Crystal, Symmetry, Case, Theory, Remark, Result
PbSi3C3Sn, Pm, +2% biaxial strain in the (001) plane, DFT-PBEsol, -, lowest zone-centre optic mode frequency (negative when imaginary) 67.10 cm-1
film of TiN(001) on CuAl2-type W2B(101), -, -, r²SCAN+rVV10, -, separation work 2.81 J/m^2; work of adhesion (capped at twice the metal surface energy) 2.81 J/m^2; contact angle 55 degrees; equilibrium interface separation deq 2.09 angstrom
MgCdS2, P3m1, "Ag substituting for Cd (site 2 of 3), 1 in 9", hybrid DFT (HSE06), doubtful: it includes the strain energy of another functional's geometry, substitution energy E_sub 2.54 eV
LaY2Mg3, P4/mmm, -, DFT (r2SCAN), -, plasma frequency 2.76 eV; root-mean-square Fermi velocity 2.59 ×10⁵ m/s; bulk resistivity × electron mean free path 18.7 ×10⁻¹⁶ Ω m²; smallest intraband plasma frequency 2.68 eV; maximum plasma energy ħω_p 2.91 eV; best-axis ρλ 17.3 ×10⁻¹⁶ Ω m²
Ca2FeTa2O8, C2/c, -, r²SCAN+U, -, electron DOS mass mde 4.5 m_e; effective conduction band density of states (300 K) 2.4e+20 cm⁻³; E(next same-spin CB) − E(lowest CB) 0.00 eV; energy of the opposite-spin conduction band minimum above the CBM 0.22 eV; hole effective mass 37 m_e; density-of-states mass md* for holes 11 m_e
Ni3PdTe8, C2/m, -, r²SCAN+rVV10, -, bare conduction-electron plasma energy Ep 4.31 eV; smallest principal value of unscreened ħω_p 3.84 eV; energy of the lowest-lying plasmon 17.90 eV; −Re(ε)/Im(ε) at a wavelength of 633 nm 0.30; solar energy absorption of an opaque layer 41 %; daylight transmission at 10 nm thickness 28 %
Ir4ZnB3, Pmmm, -, DFT (r2SCAN), -, stiffness matrix element C44 49.1 GPa; stiffness matrix element C55 51.5 GPa; stiffness matrix element C66 96.0 GPa
stibiocolumbite (NbSbO4), -, tungsten substitutional on niobium, r²SCAN with HSE06 band edges, further charges may be stable, (1+/0) CTL above the VBM 2.90 eV
HfNb8, C2/m, -, DFT (r2SCAN), -, stiffness matrix element C11 223 GPa; stiffness matrix element C12 125 GPa; stiffness matrix element C13 139 GPa; stiffness matrix element C22 240 GPa; stiffness matrix element C23 124 GPa; stiffness matrix element C33 225 GPa
Si_Al or Si_Ga at the AlN/GaN(0001) interface, -, impurity sheet density 2.85×10¹⁴ cm⁻², hybrid DFT (HSE06), -, ΔE_seg (GaN bulk → interface) 0.23 eV; ΔE_seg (AlN bulk → interface) -0.43 eV; dopant energy in bulk AlN relative to bulk GaN 0.66 eV
W(110) on LaScO3(001) (orthorhombic perovskite structure), -, -, r²SCAN+rVV10, this method failed a lab check: a work of adhesion's change between two substrates, separation work 2.01 J/m^2; work of adhesion (capped at twice the metal surface energy) 2.01 J/m^2; contact angle 119 degrees
"Si(001) contacted by Er3Si5, with Zn segregated at the interface", -, -, r²SCAN with HSE06 band edges, this method failed its lab check; 4f levels left out, φBn 0.12 eV; φBp 0.99 eV
V2WMn3, P4/mmm, -, DFT (r2SCAN), -, mass density 9.35 g/cm^3
film of orthorhombic ZrSi(010) on antifluorite Rh2P(110), -, -, r²SCAN+rVV10, -, ideal work of separation (W_sep) 3.33 J/m^2; shortest interfacial contact distance 2.25 angstrom; work function of the film minus that of the substrate -0.33 eV
ZnRuTeO6, P42nm, at a temperature of 300 K, DFT (r2SCAN), -, phonon frequency at 50% of cumulative κ_lat (grain size 100 nm) 108 cm-1; phonon frequency at 90% of cumulative κ_lat (grain size 100 nm) 222 cm-1
Sr5Ca3Mn6Fe2O24, Pm, -, r²SCAN+U, -, net magnetization 0.35 μB per atom
C6H10S2, P21/c, -, hybrid DFT (HSE06), -, calculated E_gap 4.52 eV
Bi4MnFe3O12, P1, -, hybrid DFT (HSE06), -, mass density 7.66 g/cm^3; energy relative to competing phases 27 meV/atom
amorphous Zr63Hf37 oxide, -, -, r²SCAN+rVV10, a learned potential made the glass, k_min(300 K) in the Cahill-Pohl model 1.0 W/m·K; high-T Cahill-Watson-Pohl minimum thermal conductivity 1.1 W/m·K; P-wave velocity VP 5.37 km s⁻¹; shear-wave velocity VS 2.77 km s⁻¹
NaLuPd6O8, Pm-3, dilute Si solute, DFT (r2SCAN), it replaces Pd; with a chemical potential of -0.17 eV for the replaced atom, heat of solution ΔH_sol from the pure element -2.64 eV
film of rhombohedral KTbS2(0001) on rhombohedral BaSiF6(11-20), -, -, r²SCAN+rVV10, -, ideal work of separation (W_sep) 0.254 J/m^2; shortest interfacial contact distance 2.62 angstrom; dipole potential step across the interface -0.435 eV
KNi2P2, C2/m, -, DFT (r2SCAN), -, color coordinate L* 74; CIELAB a* 1; colour coordinate b* 8; C* 8
KPaPd2Sb2, P-3m1, -, r²SCAN shifted to the HSE06 gap with spin–orbit coupling, -, refractive index at 589 nm (E ⊥ c) 3.30; refractive index nc at 589 nm 2.84
HfNbP, Pnma, -, DFT (r2SCAN), -, R at λ = 450 nm 52 %; R at λ = 550 nm 54 %; R at λ = 633 nm 54 %; R at λ = 650 nm 55 %